At the r²SCAN level, CoRh₅Ga₆ [Immm] shows a shear modulus of 68.8 GPa, a Young's modulus of 185 GPa, a Poisson ratio of 0.35, a density of 10.3 g/cm³, a hydrostatic bulk modulus of 199 GPa and a universal anisotropy index of 0.36.

According to r²SCAN, MgCr₂HfS₆ [R3] has a hole mass (in the ab plane) of 4.6 m_e and a hole mass (along c) of 1.5 m_e.

According to rVV10, CH₂ClF [P2₁] (remark: without LO-TO splitting) has a top optical phonon of 3125 cm⁻¹.

According to r2SCAN+rVV10, CsLi₂BrCl₂ [Cmcm] has a quadrupole coupling size (Li) of 0.101 MHz, a highest NQR line (Li) of 0.056 MHz, a field gradient Vzz (Br) of -3.22 ×10²¹ V/m², a field gradient's asymmetry (Br) of 0.38, a quadrupole coupling size (Br) of 24.0 MHz and a highest NQR line (Br) of 12.3 MHz.

At the r2SCAN+U level, PrMnGeO₅ [P1̄] shows an elastic constant (C44) of 51.9 GPa, an elastic constant (C55) of 66.3 GPa, an elastic constant (C66) of 55.9 GPa, an elastic constant (C14) of 4.6 GPa, an elastic constant (C15) of -0.6 GPa and an elastic constant (C16) of -22.4 GPa.

According to r²SCAN, UMn₆Ge₆ [Immm] has an energy of formation of -0.2 eV per atom.

At the r2SCAN+rVV10 level, a film of CaIn₂P₂(0001) [P6₃/mmc] on BN(110) [F4̄3m] shows a work of separation of 1.02 J/m², a shortest distance across of 2.36 Å and an interface dipole of -0.0467 eV.

At the r2SCAN + spin-orbit coupling level, SrGeS₂ [Pmc2₁] shows a valence spin splitting of 9 meV, a conduction spin splitting of 9 meV and a conduction spin splitting coefficient α of 0.15 eV Å.

According to r²SCAN, Mn3Zn7 [C2/m] has a calculated band gap of 0.0 eV.

According to r2SCAN+rVV10 with HSE06 band edges, a P-on-S substitution (P_S) in Rb₂S₂ [P6̄2m] (4h position, fractional coordinates 1/3, 2/3, 0.18, in the growth environment where the defect forms most easily) has a formation energy with Fermi level at valence band top (charge +1) of 2.69 eV, a formation energy with Fermi level at valence band top (charge 0) of 2.80 eV and a formation energy with Fermi level at valence band top (charge -1) of 4.61 eV.

At the r²SCAN level, Ca3Ga3Al [C2/m] shows a states at the Fermi level per eV per atom of its element (Ca 3d) of 0.40, a states at the Fermi level per eV per atom of its element (Ga 4s) of 0.031, a states at the Fermi level per eV per atom of its element (Ga 4p) of 0.60 and a states at the Fermi level per eV per atom of its element (Al 3p) of 0.20.

According to r2SCAN+rVV10, a neutral missing Mn atom (v_Mn) in wurtz-stannite Cu₂MnSiS₄ (32-atom supercell, referenced to the pure elements) has a defect formation energy of 2.6 eV.

At the HSE06 level, an Ir-on-Si substitution (Ir_Si) in non-crystalline N₅₇.₁₄Si₄₂.₈₆ (mean across sites) (remark: this method failed its lab check in oxides; a learned potential made the glass) shows a transition level above valence band (-2/-3) of 3.27 eV, a transition level below conduction band (-2/-3) of 0.94 eV, a transition level above valence band (-1/-3) of 3.09 eV and a transition level below conduction band (-1/-3) of 1.12 eV.

At the r2SCAN+U level, Na₃U₄O₁₂ [R3̄] shows an electron density of states mass of 30 m_e, an effective density of conduction states at 300 K of 4.2e+21 per cm³, a distance to the next conduction band of its spin of 0.03 eV, a hole density of states mass of 49 m_e, an effective density of valence states at 300 K of 8.6e+21 per cm³ and a distance to the next valence band of its spin of 0.00 eV.

According to WC, Ta₃Nb₄ [I4/mmm] (remark: doubtful: it includes the strain energy of another functional's geometry) has an energy of formation of 0.0 eV per atom.

At the r2SCAN+rVV10 with HSE06 band edges level, a missing S atom (v_S) in C₁₀H₈CdN₆S₂ [Cmce] (chemical potentials set by the host's decomposition products) shows a formation energy with Fermi level at valence band top (charge 0) of 1.13 eV.